* Li2BaSiS4 [I-42m]: PBEsol bulk modulus B0 45 GPa
* zinc-blende CdSe [F-43m]: r2SCAN elastic stiffness c33 62.9 GPa, elastic stiffness c44 22.5 GPa, elastic stiffness c66 22.5 GPa
* Ge2 In3 Pd1 Sr3 [P-62m]: r2SCAN worst-axis ρ0λ 29.9 ×10⁻¹⁶ Ω m²
* C22H28Ag2N4O10S2 [P-1]: r2SCAN+rVV10 electron effective mass along a direction 4° from [10−1] 0.75 m₀, electron effective mass along a direction 12° from [101] 5.4 m₀, effective electron mass at 2° to the b* axis 22 m₀